* orthorhombic Cs2H4Mg [#62]: r2SCAN+rVV10 unit-cell volume (Z = 4) 682.4 Å³
* monoclinic PtSe4V [#10]: PBE+D3(BJ) unit-cell volume (6 atoms) 120.2 Å³
* BaAgO2 [Cmmm]: r2SCAN+rVV10 unit-cell volume 131.8 Å³, number of formula units Z 2, volume per atom 16.47 Å³
* Ba2Co2O5 [C2]: r2SCAN+U unit-cell volume 283.0 Å³, number of formula units Z 2, volume per atom 15.72 Å³
* orthorhombic gold [#63]: PBE unit-cell volume 72.06 Å³, number of atoms in the cell 4, volume per atom 18.02 Å³
* cubic PRhTe [#198]: LDA unit-cell volume 213.9 Å³, number of formula units Z 4
* t-sodium tetrathioantimonate: r2SCAN+D3 unit-cell volume 359.0 Å³, number of atoms in the cell 16
* trigonal GeS4Sn [#164]: r2SCAN+rVV10 unit-cell volume 128.4 Å³, number of formula units Z 1
* MnRuSi2 [P21]: r2SCAN unit-cell volume (8 atoms) 102.0 Å³
* CH6Cl3HgN [P32]: r2SCAN+rVV10 unit-cell volume (Z = 3) 497.9 Å³
* monoclinic S4Se2SnW2 [#8]: rev-vdW-DF2 unit-cell volume 371.5 Å³, number of atoms in the cell 18
* cubic Ge64Ti [#215]: r2SCAN unit-cell volume 1480 Å³, number of atoms in the cell 65
* In3P2As [P3m1]: LDA unit-cell volume 154.0 Å³, number of atoms in the cell 6, volume per atom 25.67 Å³
* orthorhombic Cu2O7Sr4 [#65]: r2SCAN+rVV10 unit-cell volume 421.7 Å³, number of formula units Z 2
* orthorhombic Cd8SeTe7 [#25]: Stillinger-Weber (force field) unit-cell volume 530.3 Å³, number of formula units Z 1, volume per atom 33.15 Å³
* orthorhombic ordered HfSi0.5Ge0.5 [#47]: PBE unit-cell volume (4 atoms) 73.72 Å³
* BiSbTe2Se2 [Cm]: r2SCAN unit-cell volume (12 atoms) 412.4 Å³, volume per atom 34.37 Å³
* rhombohedral Ga2InRhSc4 [#166]: MACE-MPA-0 (machine-learned potential) unit-cell volume (hexagonal axes, Z = 3) 467.0 Å³
* Ir2O3 [R-3c]: r2SCAN unit-cell volume (hexagonal axes) 330.0 Å³, number of formula units Z 6, volume per atom 11.00 Å³
* trigonal La3RhSe2 [#164]: r2SCAN unit-cell volume 170.1 Å³, number of atoms in the cell 6
* tetragonal elemental iron [#139]: SevenNet-0 (machine-learned potential) (remark: doubtful) unit-cell volume 21.33 Å³, number of atoms in the cell 2, volume per atom 10.67 Å³
* trigonal C3Ge3Sn2 [#156]: PBEsol unit-cell volume 127.0 Å³, number of formula units Z 1, volume per atom 15.87 Å³
* trigonal AsGa3PSb [#156]: r2SCAN unit-cell volume (6 atoms) 143.1 Å³, volume per atom 23.86 Å³
* trigonal AlCuLi [#164]: r2SCAN unit-cell volume 77.94 Å³, number of formula units Z 2